* monoclinic La$_2$O$_6$SnZn (space group P2$_1$/c): r²SCAN+U, scaled to measurement energy of Mn²⁺'s emission from r2SCAN+U 1.79 eV
* tetragonal GeN$_4$TiZn$_2$ (space group I-4): r²SCAN+U, scaled to measurement energy of Mn²⁺'s emission from r2SCAN+U 2.15 eV